Computed values

| compound | space group | functional | result |
|---|---|---|---|
| C12H6N4O2Zn | Pc | r2SCAN+rVV10 | 44 component of the elastic stiffness tensor in Voigt notation 12.8 GPa; 55 component of the elastic stiffness tensor in Voigt notation 9.4 GPa; 66 component of the elastic stiffness tensor in Voigt notation 18.4 GPa; 15 component of the elastic stiffness tensor in Voigt notation -4.8 GPa; 25 component of the elastic stiffness tensor in Voigt notation -12.5 GPa; 35 component of the elastic stiffness tensor in Voigt notation -8.3 GPa |
| Na2SrGeS4 | R3c | r2SCAN | 11 component of the elastic stiffness tensor in Voigt notation 53.6 GPa; 12 component of the elastic stiffness tensor in Voigt notation 19.1 GPa; 13 component of the elastic stiffness tensor in Voigt notation 19.9 GPa; 33 component of the elastic stiffness tensor in Voigt notation 68.7 GPa; 44 component of the elastic stiffness tensor in Voigt notation 18.2 GPa; 14 component of the elastic stiffness tensor in Voigt notation -2.8 GPa |
| Ag3Te4V | P-43m | r2SCAN+rVV10 | 11 component of the elastic stiffness tensor in Voigt notation 38.2 GPa; 12 component of the elastic stiffness tensor in Voigt notation 13.8 GPa; 44 component of the elastic stiffness tensor in Voigt notation 6.3 GPa |
| SiSnSr | C2/m | r2SCAN | 11 component of the elastic stiffness tensor in Voigt notation 82.5 GPa; 12 component of the elastic stiffness tensor in Voigt notation 16.9 GPa; 13 component of the elastic stiffness tensor in Voigt notation 26.5 GPa; 22 component of the elastic stiffness tensor in Voigt notation 99.7 GPa; 23 component of the elastic stiffness tensor in Voigt notation 25.9 GPa; 33 component of the elastic stiffness tensor in Voigt notation 87.3 GPa |
| C10H15CaNO9P2 | P-1 | r2SCAN+rVV10 | 45 component of the elastic stiffness tensor in Voigt notation -2.5 GPa; 46 component of the elastic stiffness tensor in Voigt notation 3.0 GPa; 56 component of the elastic stiffness tensor in Voigt notation -2.9 GPa |
| CoHf3Si3 | C2/m | r2SCAN | 44 component of the elastic stiffness tensor in Voigt notation 135 GPa; 55 component of the elastic stiffness tensor in Voigt notation 102 GPa; 66 component of the elastic stiffness tensor in Voigt notation 114 GPa; 15 component of the elastic stiffness tensor in Voigt notation -3.1 GPa; 25 component of the elastic stiffness tensor in Voigt notation 5.8 GPa; 35 component of the elastic stiffness tensor in Voigt notation 6.4 GPa |
| BiPSr3 | Pnma | r2SCAN+rVV10 | 11 component of the elastic stiffness tensor in Voigt notation 61.4 GPa; 12 component of the elastic stiffness tensor in Voigt notation 21.5 GPa; 13 component of the elastic stiffness tensor in Voigt notation 28.3 GPa; 22 component of the elastic stiffness tensor in Voigt notation 59.4 GPa; 23 component of the elastic stiffness tensor in Voigt notation 21.8 GPa; 33 component of the elastic stiffness tensor in Voigt notation 49.1 GPa |
| CoCrTe4 | P2/m | r2SCAN+rVV10 | 44 component of the elastic stiffness tensor in Voigt notation 25.7 GPa; 55 component of the elastic stiffness tensor in Voigt notation 13.3 GPa; 66 component of the elastic stiffness tensor in Voigt notation 14.5 GPa; 15 component of the elastic stiffness tensor in Voigt notation 0.0 GPa; 25 component of the elastic stiffness tensor in Voigt notation 7.4 GPa; 35 component of the elastic stiffness tensor in Voigt notation -9.3 GPa |
| C3H9AlCl2OSi | P21/c | r2SCAN+rVV10 | 46 component of the elastic stiffness tensor in Voigt notation -0.2 GPa |
| BaGe2Mg | Pnma | r2SCAN | 11 component of the elastic stiffness tensor in Voigt notation 81.9 GPa; 12 component of the elastic stiffness tensor in Voigt notation 36.7 GPa; 13 component of the elastic stiffness tensor in Voigt notation 24.5 GPa; 22 component of the elastic stiffness tensor in Voigt notation 62.3 GPa; 23 component of the elastic stiffness tensor in Voigt notation 22.0 GPa; 33 component of the elastic stiffness tensor in Voigt notation 102 GPa |
| Sr2MgHfS5 | Cmc21 | r2SCAN | 44 component of the elastic stiffness tensor in Voigt notation 28.0 GPa; 55 component of the elastic stiffness tensor in Voigt notation 23.7 GPa; 66 component of the elastic stiffness tensor in Voigt notation 32.2 GPa |
| AlB2-type BaGa2 | P6/mmm | r2SCAN | 11 component of the elastic stiffness tensor in Voigt notation 86.8 GPa; 12 component of the elastic stiffness tensor in Voigt notation 29.8 GPa; 13 component of the elastic stiffness tensor in Voigt notation 15.9 GPa; 33 component of the elastic stiffness tensor in Voigt notation 75.7 GPa; 44 component of the elastic stiffness tensor in Voigt notation 26.2 GPa |
| CuGaO3SSr2 | P4/nmm | r2SCAN | 11 component of the elastic stiffness tensor in Voigt notation 182 GPa; 12 component of the elastic stiffness tensor in Voigt notation 95.7 GPa; 13 component of the elastic stiffness tensor in Voigt notation 61.8 GPa; 33 component of the elastic stiffness tensor in Voigt notation 148 GPa; 44 component of the elastic stiffness tensor in Voigt notation 60.1 GPa; 66 component of the elastic stiffness tensor in Voigt notation 82.8 GPa |
| Ag5S6Sr2Y | C2/m | r2SCAN | 11 component of the elastic stiffness tensor in Voigt notation 93.9 GPa; 12 component of the elastic stiffness tensor in Voigt notation 41.6 GPa; 13 component of the elastic stiffness tensor in Voigt notation 48.2 GPa; 22 component of the elastic stiffness tensor in Voigt notation 99.7 GPa; 23 component of the elastic stiffness tensor in Voigt notation 38.6 GPa; 33 component of the elastic stiffness tensor in Voigt notation 111 GPa |
| CoGe2Y2 | C2/m | r2SCAN | 11 component of the elastic stiffness tensor in Voigt notation 158 GPa; 12 component of the elastic stiffness tensor in Voigt notation 67.7 GPa; 13 component of the elastic stiffness tensor in Voigt notation 41.6 GPa; 22 component of the elastic stiffness tensor in Voigt notation 184 GPa; 23 component of the elastic stiffness tensor in Voigt notation 48.4 GPa; 33 component of the elastic stiffness tensor in Voigt notation 179 GPa |
| CoSc2Zr | Cmcm | r2SCAN | 11 component of the elastic stiffness tensor in Voigt notation 134 GPa; 12 component of the elastic stiffness tensor in Voigt notation 62.5 GPa; 13 component of the elastic stiffness tensor in Voigt notation 51.2 GPa; 22 component of the elastic stiffness tensor in Voigt notation 135 GPa; 23 component of the elastic stiffness tensor in Voigt notation 48.3 GPa; 33 component of the elastic stiffness tensor in Voigt notation 117 GPa |
| Al2GaGe2RhSc3 | Amm2 | r2SCAN | 44 component of the elastic stiffness tensor in Voigt notation 69.6 GPa; 55 component of the elastic stiffness tensor in Voigt notation 98.5 GPa; 66 component of the elastic stiffness tensor in Voigt notation 97.7 GPa |
| In2OY4 | P21/m | r2SCAN | 46 component of the elastic stiffness tensor in Voigt notation -3.3 GPa |
| FeMo4V5 | P4/mmm | r2SCAN | 11 component of the elastic stiffness tensor in Voigt notation 378 GPa; 12 component of the elastic stiffness tensor in Voigt notation 130 GPa; 13 component of the elastic stiffness tensor in Voigt notation 129 GPa; 33 component of the elastic stiffness tensor in Voigt notation 373 GPa; 44 component of the elastic stiffness tensor in Voigt notation 50.9 GPa; 66 component of the elastic stiffness tensor in Voigt notation 63.0 GPa |
| disulfur dibromide | Aea2 | r2SCAN+rVV10 | 44 component of the elastic stiffness tensor in Voigt notation 5.6 GPa; 55 component of the elastic stiffness tensor in Voigt notation 10.1 GPa; 66 component of the elastic stiffness tensor in Voigt notation 8.8 GPa |
| Ge3La3Ni | C2/m | r2SCAN | 46 component of the elastic stiffness tensor in Voigt notation 5.4 GPa |
| BaO8P2V | C2/m | r2SCAN+U | 46 component of the elastic stiffness tensor in Voigt notation -5.9 GPa |
| Ba3Bi4Pd2 | C2/m | r2SCAN+rVV10 | 11 component of the elastic stiffness tensor in Voigt notation 66.1 GPa; 12 component of the elastic stiffness tensor in Voigt notation 27.3 GPa; 13 component of the elastic stiffness tensor in Voigt notation 28.1 GPa; 22 component of the elastic stiffness tensor in Voigt notation 99.5 GPa; 23 component of the elastic stiffness tensor in Voigt notation 36.7 GPa; 33 component of the elastic stiffness tensor in Voigt notation 66.0 GPa |
| C9H16O4 | P-1 | r2SCAN+rVV10 | 24 component of the elastic stiffness tensor in Voigt notation 2.1 GPa; 25 component of the elastic stiffness tensor in Voigt notation -1.9 GPa; 26 component of the elastic stiffness tensor in Voigt notation 1.8 GPa; 34 component of the elastic stiffness tensor in Voigt notation 3.6 GPa; 35 component of the elastic stiffness tensor in Voigt notation -7.3 GPa; 36 component of the elastic stiffness tensor in Voigt notation -3.4 GPa |